Computed values

Crystal & Space group & System & Theory & Remark & Result \\
\hline
Ag3YP2S8 & C2/c & - & r2SCAN & - & hull distance 0.0 meV per atom; energy of cohesion 3.76 eV per atom; density ρ 3.89 g/cm^3 \\
Al3GaW3Ge2 & C2 & - & r2SCAN & - & volume 15.0 Å3/atom \\
GaZrSc2N & P4/mmm & - & r2SCAN & - & formation energy per atom -1.19 eV per atom \\
GaMgON & Pca21 & - & r²SCAN shifted to the HSE06 gap & - & direct absorption edge (α = 1 μm⁻¹) 3.51 eV; computed offset of the absorption onset above the band gap 0.07 eV; direct absorption edge (α = 10 μm⁻¹) 4.43 eV; 589 nm absorption coefficient due to k-conserving transitions 0.00 per μm; ideal solar cell efficiency for a 0.5 μm thick absorber with direct absorption only 1.2 % \\
ZnCdSeS & P3m1 & - & r2SCAN & signs depend on the cell's orientation & piezoelectric stress coefficient e15 0.14 C/m2; piezoelectric stress coefficient e22 0.16 C/m2; piezoelectric stress coefficient e31 0.17 C/m2; piezoelectric stress coefficient e33 -0.24 C/m2 \\
SnTi4O10 & P-1 & electron carriers & HSE06 with spin–orbit coupling & - & Seebeck coefficient α for a doping density of 1e+18/cm³ at 300 K -562 μV/K; Seebeck coefficient α for a doping density of 1e+19/cm³ at 300 K -366 μV/K; Seebeck coefficient α for a doping density of 1e+20/cm³ at 300 K -185 μV/K; Seebeck coefficient α for a doping density of 1e+21/cm³ at 300 K -75 μV/K \\
Rh3BaSi6 & Cmcm & - & r2SCAN & - & ratio of absorption cross-section to particle volume for a small sphere suspended in water at wavelengths of 400 to 700 nm 12 μm²/μm³; ratio of absorption cross-section to particle volume for a small sphere suspended in water at wavelengths of 700 to 1350 nm 5.0 μm²/μm³ \\
Cs2Pb2PoCO3F2 & P-6m2 & - & HSE06 with spin-orbit coupling & - & Eg (HSE06+SOC) 0.19 eV; difference between the minimum direct gap and the fundamental gap (HSE06+SOC) 0.00 eV \\
ScSbO4 & Cmmm & p-type transport & HSE06 with spin–orbit coupling & - & largest ratio of power factor to scattering time at 300 K 5.2 ×10¹⁰ W/(m K² s); largest ratio of power factor to scattering time at 600 K 14 ×10¹⁰ W/(m K² s); largest ratio of power factor to scattering time at 900 K 26 ×10¹⁰ W/(m K² s) \\
AlInPAs & Pmm2 & pressure: 6 GPa & GLLB-SC & - & conduction-band effective mass 0.31 m0 \\
PdRh9Mo2 & P4/mmm & - & r2SCAN & - & free-carrier plasma frequency 5.20 eV; rms electron group velocity at EF 4.44 ×10⁵ m/s; electrical resistivity times electron MFP 8.70 ×10⁻¹⁶ Ω m²; smallest principal plasma frequency 3.94 eV; maximum plasma frequency 5.72 eV; resistivity–mean free path product along the best axis 7.24 ×10⁻¹⁶ Ω m² \\
Zn2MgBa & Fm-3m & - & MACE-MPA-0 (machine-learned potential) & - & lowest optical-branch frequency at the BZ center (negative for an imaginary mode) 70.11 cm⁻¹ \\
ZnO/MgZnO (18.75% Mg) interface on a (10−10) ZnO substrate & - & - & HSE06 with spin–orbit coupling & this method failed a lab check: barrier for holes & valence band offset ΔEv (positive if lower in Mg0.1875Zn0.8125O) 0.141 eV \\
Ag2NiV2Te6 & P-1 & - & r²SCAN+rVV10 & - & N(EF) including spin-orbit coupling 0.25 per eV per atom \\
Pd3InAl2 & P4/mmm & - & r2SCAN & - & mean Bader basin volume V_Bader of Pd 20.7 Å³; mean Bader basin volume V_Bader of In 17.0 Å³; mean Bader basin volume V_Bader of Al 6.4 Å³ \\
NbCuTl2S4 & Fddd & - & r²SCAN+rVV10 shifted to the HSE06 gap & - & refractive index n along [100] at λ = 589 nm 3.05; b-axis refractive index at 589 nm 2.84; refractive index at 589 nm for light polarized along c 2.81 \\
Pd4ZrHf2Sb4 & I-42m & - & r2SCAN & - & one-dimensional rms displacement of Hf atoms at 0 K 0.030 Å; one-dimensional rms displacement of Zr atoms at 0 K 0.035 Å; one-dimensional rms displacement of Pd atoms at 0 K 0.036 Å; one-dimensional rms displacement of Sb atoms at 0 K 0.034 Å \\
Cu6Ni6Ca & Immm & - & r2SCAN & - & EFG tensor eigenvalue Vzz for Ca -0.21 ×10²¹ V/m²; Ca-site field-gradient asymmetry parameter 0.00; modulus of the calcium nuclear quadrupole coupling e²Qq/h 0.208 MHz; Ca NQR frequency ν_NQR (highest line) 0.045 MHz \\
Bi2Mg4RbSb & P4/mmm & - & r²SCAN+rVV10 & - & computed minimum direct band gap with spin-orbit coupling 0.72 eV \\
GaZnAsS & R3m & - & Boltzmann equation in r²SCAN+rVV10 & - & coherence fraction κC/(κP + κC) at 300 K from r2SCAN BTE calculations 1.00 %; ratio of κL in the most conductive direction to that in the least conductive at 300 K (Boltzmann transport, r²SCAN) 1.05; smallest eigenvalue of the κL tensor at 300 K (r2SCAN-BTE) 21.67 W/m·K; average phonon linewidth-to-frequency ratio at 300 K from the Boltzmann transport equation with r2SCAN 1.40 %; direction-averaged lattice thermal conductivity κL at 300 K from dispersion-corrected r2SCAN 22.4 W/m·K \\
Mo2YKO8 & Pbcn & - & r2SCAN & - & Pugh's ratio B/G 1.90; vl 3.85 km s⁻¹; sound velocity vT (shear mode) 2.14 km s⁻¹; mean acoustic wave velocity 2.39 km s⁻¹; Debye temperature (ΘD) 285 K; minimal lattice thermal conductivity (k_min) 0.73 W/m·K \\
3R delafossite CuYO2 & - & - & r2SCAN & - & hole effective mass in the Fröhlich model 4.3 m0; electron Fröhlich mass 0.76 m0 \\
NaCa3Zn2 & P4mm & - & PET-OMat-S (machine-learned potential) & - & G_VRH 11.58 GPa; aggregate Young's modulus Y (VRH) 28.12 GPa; elastic constant C11 35.92 GPa; elastic constant C12 10.09 GPa; elastic constant C13 10.32 GPa; elastic constant C33 19.88 GPa \\
TlWBr3Cl3 & Cm & - & HSE06 & - & computed Eg^dir 1.20 eV \\
B2 lithium auride & - & - & r2SCAN & - & lightness (L*) 93; a* value -3; yellowness (b*) 6; CIE 1976 a,b chroma 6 \\
CuMn2(PO4)3 & P-1 & element: Mn & PBEsol+U+V & - & mean linear-response U 7.85 eV; mean linear-response V (metal–ligand) 1.48 eV; fraction of d character at the top of the valence band in PBEsol+U+V 4 % \\
Ni2AlCo3 & P3m1 & - & PBEsol+DMFT & - & largest long-lived d-shell local moment in the paramagnetic state 0.934 μ_B; highest instantaneous on-site magnetic moment of the d electrons 1.664 μ_B; quasiparticle mass renormalization 2.179 \\
Li2CuFeRh4O9 & R3m & - & r²SCAN+U & - & m_net per magnetic atom (spins free to rotate) 0.00 μ_B \\
InNi4La2Si3 & P-4m2 & uniaxially strained by -4.5% along [100], zero transverse strain & BEEF-vdW & - & computed energy band gap 0.00 eV \\
tin sesquiselenide (001) & Pnma & terminated by Se over Sn, from the bulk band edges & HSE06 & - & surface ionization energy 5.33 eV \\
MgCu2SiTe3S & Cm & V_Si, optimal growth conditions for forming the defect & r²SCAN+rVV10 with HSE06 band edges & - & defect formation energy ΔHD,q (q = +1, EF = EV) 2.59 eV; defect formation energy ΔHD,q (q = -3, EF = EV) 5.37 eV \\
Bi2Pt3Te2 & C2/m & - & r2SCAN & - & formation energy per atom -0.29 eV per atom \\